DFT results

- AgCu<sub>2</sub>Al<sub>4</sub> (space group R-3m), at a pressure of 2 GPa: r2SCAN meta-GGA ΔV/V -1.723 %
- HfMoS3Te (space group P3m1), at 3 GPa: r2SCAN+D3(BJ) ΔV/V -5.950 %
- Ge3S2Te4 (space group P3m1), at 1 GPa: r2SCAN+rVV10 ΔV/V -3.421 %
- Hf2Ti2Cr3N7 (space group R3m), at 12 GPa: DFT (PBEsol) ΔV/V -3.863 %
- SrSnZr<sub>2</sub>O<sub>6</sub> (space group R3), at a pressure of 16 GPa: HSE06 hybrid DFT ΔV/V -20.74 %
- W<sub>3</sub>Fe<sub>5</sub> (space group P4/mmm), at a pressure of 1.5 GPa: r2SCAN meta-GGA ΔV/V -0.622 %
- Co4PtNi (space group P6/mmm), at 9 GPa: r2SCAN meta-GGA ΔV/V -3.772 %